Formula; Symmetry; Method; Remark; Result
hexagonal Mo3 Si3 Tc2; P63/mcm; DFT-r2SCAN; the magnetic order is undecided; net magnetic moment 0.89 μB per formula unit
rhombohedral Ge1 Si4; R3m; HSE06+D3; -; M_tot per f.u. 0.00 μ_B
CoMo3; Immm; DFT-PBEsol; not the ground state; net magnetic moment 1.17 μB per formula unit
orthorhombic MnGeO3 (manganese metagermanate); Cmcm; DFT-r2SCAN; not the ground state; total magnetic moment per formula unit 5.0 μB
hexagonal Mo1 S2 Te2 Zr1; P-6m2; DFT-HSE06; -; total spin moment 0.00 μB/formula unit
rhombohedral As3 Bi1 Te6; R3m; HSE06+D3; -; total magnetic moment 0.00 μB per formula unit
SrLa2Ru; R3m; DFT-r2SCAN; -; total spin moment per formula unit 0.17 μB
rhombohedral B2 Na1 O6 Ta1; R-3; DFT-r2SCAN; -; net magnetic moment 0.00 μB per formula unit
cubic Cu1 Mn1 Ni1 Zn1; F-43m; DFT-r2SCAN; -; total spin moment 4.3 μB/formula unit
Ba3AlP3; Cmce; DFT-r2SCAN; -; magnetic moment per formula unit 0.00 μB
La2UC2; P-3m1; r²SCAN+rVV10; -; net magnetic moment 0.00 μB per formula unit
VCl2; C2/m; vdW-DF-cx+U; -; net moment 0.00 μB/formula unit